First-principles data

At the DFT (r2SCAN) level, Ba2Sr4Hf3O10S2 in Cmce, orthorhombic shows a theoretical density of 6.38 g/cm3, a decomposition energy (negative if stable) of 15 meV/atom and a cohesive energy of the solid of 6.43 eV atom⁻¹.

At the DFT (r2SCAN) level, Ca3Hf2Ge in P21/m shows a theoretical density of 5.04 g/cm3, a decomposition energy (negative if stable) of 74 meV/atom, a cohesive energy of the solid of 4.10 eV atom⁻¹ and a DOS at the Fermi level of 0.45 per eV per atom.

At the DFT (r2SCAN) level, CaCdHfS4 in P4_122, tetragonal shows a theoretical density of 4.54 g/cm3, a decomposition energy (negative if stable) of 26 meV/atom and a cohesive energy of the solid of 4.73 eV atom⁻¹.

According to DFT (r2SCAN), Ba2Ag5Al5 in Cmmm, orthorhombic has a theoretical density of 6.05 g/cm3, a decomposition energy (negative if stable) of 63 meV/atom, a cohesive energy of the solid of 3.28 eV atom⁻¹ and a DOS at the Fermi level of 0.35 per eV per atom.

At the DFT (r2SCAN) level, LiCoV4O8 in R-3m, rhombohedral shows a theoretical density of 4.65 g/cm3, a decomposition energy (negative if stable) of 14 meV/atom, a cohesive energy of the solid of 5.85 eV atom⁻¹ and a DOS at the Fermi level of 0.38 per eV per atom.

At the DFT (r2SCAN) level, Ni4Pd3In3 in P2/m, monoclinic shows a theoretical density of 9.422 g/cm3, an average nearest-neighbor distance of 2.561 Å, an a of 5.218 Å, a b of 3.798 Å, a lattice constant c of 8.097 Å and an interaxial angle β in the conventional cell of 99.30 °.

According to DFT (r2SCAN), SbO(PO4) in P2_12_12_1, orthorhombic has a theoretical density of 4.15 g/cm3, a decomposition energy (negative if stable) of 13 meV/atom and a cohesive energy of the solid of 4.80 eV atom⁻¹.

At the r²SCAN+D4 level, Bi2Sb2Se3 in R-3m shows a theoretical density of 7.23 g/cm3, a decomposition energy (negative if stable) of 137 meV/atom and a DOS at the Fermi level of 0.09 per eV per atom.

According to DFT (r2SCAN), LaCd9Al2 in I4_1/amd, tetragonal has a theoretical density of 7.62 g/cm3, a decomposition energy (negative if stable) of 89 meV/atom, a cohesive energy of the solid of 1.85 eV atom⁻¹ and a DOS at the Fermi level of 0.27 per eV per atom.

According to r²SCAN+U, Ba2MnO3 in Pnma, orthorhombic has a theoretical density of 5.93 g/cm3.

According to rev-vdW-DF2, AgPS4 in P-1, triclinic has a theoretical density of 2.91 g/cm3 and a decomposition energy (negative if stable) of 72 meV/atom.

According to r²SCAN+U, SrZnNiO3 in Pmc2_1, orthorhombic has a theoretical density of 5.92 g/cm3 and a decomposition energy (negative if stable) of 59 meV/atom.

According to r²SCAN+rVV10, TiTaBi2 in Cm, monoclinic has a theoretical density of 11.94 g/cm3, a decomposition energy (negative if stable) of 40 meV/atom, a cohesive energy of the solid of 4.70 eV atom⁻¹ and a DOS at the Fermi level of 0.56 per eV per atom.

At the DFT (r2SCAN) level, Fe2Co3Pd6Sn in P4/mmm, tetragonal shows a theoretical density of 10.47 g/cm3, a decomposition energy (negative if stable) of 25 meV/atom, a cohesive energy of the solid of 4.52 eV atom⁻¹ and a DOS at the Fermi level of 0.54 per eV per atom.

At the DFT (r2SCAN) level, MoCr3C2 in P-3m1 shows a theoretical density of 7.05 g/cm3, a decomposition energy (negative if stable) of 75 meV/atom, a cohesive energy of the solid of 5.20 eV atom⁻¹ and a DOS at the Fermi level of 0.50 per eV per atom.

When HfO2 (phase not stated) is measured, the density is 10.2 g/cm³ and the cohesive energy is 7.98 eV per atom (atomization enthalpy at 298 K, from measured heats, thermochemical cycle). At the DFT (r2SCAN) level, HfO2 in P4_2/nmc, tetragonal shows a theoretical density of 10.50 g/cm3, a decomposition energy (negative if stable) of 48 meV/atom and a cohesive energy of the solid of 7.77 eV atom⁻¹.

According to DFT (r2SCAN), YNiAu4 in F-43m, cubic has a theoretical density of 13.76 g/cm3, an average nearest-neighbor distance of 2.861 Å, an a of 7.672 Å and a mean Ni-site bond distance (CN = 16) of 3.215 Å.

According to r²SCAN+U, Sr2VMoO6 in Cmme, orthorhombic has a theoretical density of 5.70 g/cm3.

According to DFT (r2SCAN), Be12SiB6 in P3m1 has a theoretical density of 2.21 g/cm3, a decomposition energy (negative if stable) of 77 meV/atom, a cohesive energy of the solid of 4.58 eV atom⁻¹ and a DOS at the Fermi level of 0.11 per eV per atom.

At the r²SCAN+rVV10 level, LaCu2Sb2 in P4/nmm, tetragonal (non-spin-polarized) shows a theoretical density of 7.82 g/cm3, a cohesive energy of the solid of 4.20 eV atom⁻¹ and a DOS at the Fermi level of 0.268 per eV per atom.

According to DFT (r2SCAN), FeCoB2 in Pmc2_1, orthorhombic has a theoretical density of 7.27 g/cm3, a decomposition energy (negative if stable) of 41 meV/atom and a DOS at the Fermi level of 0.32 per eV per atom.

According to DFT (r2SCAN), Ti3Nb2Mn5 in Cm, monoclinic has a theoretical density of 6.72 g/cm3, a cohesive energy of the solid of 4.38 eV atom⁻¹ and a DOS at the Fermi level of 0.78 per eV per atom.

Experimentally, CuAlO2 (delafossite, R-3m) has a density of 5.06 g/cm³. At the DFT (r2SCAN) level, CuAlO2 in Pna21 shows a theoretical density of 4.63 g/cm3, a decomposition energy (negative if stable) of 201 meV/atom and a cohesive energy of the solid of 5.38 eV atom⁻¹.

According to r²SCAN+U, MnCrO3 in P-1, triclinic has a theoretical density of 5.14 g/cm3.

According to a learned potential, non-crystalline Ge–Si–Se (37 at.% Ge, 8 at.% Si and 55 at.% Se) has a mass per unit volume of 4.317 g/cm3, a number of atoms per unit volume of 35.833 atoms/nm³ and an average coordination of 2.896.

According to DFT (r2SCAN), ThNi2Ge2 in I4/mmm, tetragonal has a theoretical density of 9.80 g/cm3, a decomposition energy (negative if stable) of 21 meV/atom, a cohesive energy of the solid of 5.32 eV atom⁻¹ and a DOS at the Fermi level of 0.50 per eV per atom.

At the DFT (r2SCAN) level, Cs5KAsI3 in P2_1/m, monoclinic shows a theoretical density of 3.35 g/cm3, a decomposition energy (negative if stable) of 74 meV/atom and a cohesive energy of the solid of 2.27 eV atom⁻¹.

According to DFT (r2SCAN), BaAuSi in P2_13, cubic has a theoretical density of 7.57 g/cm3, a decomposition energy (negative if stable) of 13 meV/atom, a cohesive energy of the solid of 4.07 eV atom⁻¹ and a DOS at the Fermi level of 0.34 per eV per atom.

According to DFT (r2SCAN), ScTiPd6 in Fm-3m, cubic has a theoretical density of 10.00 g/cm3, a decomposition energy (negative if stable) of -1 meV/atom, a cohesive energy of the solid of 4.94 eV atom⁻¹ and a DOS at the Fermi level of 0.26 per eV per atom.

At the r²SCAN+rVV10 level, non-crystalline InGaZrOx (In:Ga:Zr = 77:14:9) (remark: a learned potential made the glass) shows a density (d) of 6.474 g/cm3, an E-modulus of 104.579 GPa, an average cation coordination number of 5.502, an average bond length of 2.125 Å and a formation energy relative to the pure elements of -1.995 eV atom⁻¹.

According to DFT (r2SCAN), Pd8Sn2Bi in C2/m has a theoretical density of 11.53 g/cm3, an average nearest-neighbor distance of 2.682 Å, an a of 14.75 Å, a b of 4.116 Å, a lattice constant c of 6.472 Å and an interaxial angle β in the conventional cell of 108.1 °.

According to DFT (r2SCAN), LiAlZr2O6 in Pmm2, orthorhombic has a theoretical density of 4.043 g/cm3, an average nearest-neighbor distance of 1.972 Å, an a of 3.438 Å, a b of 9.269 Å, a lattice constant c of 4.025 Å and a mean Zr-site bond distance (CN = 4) of 2.033 Å.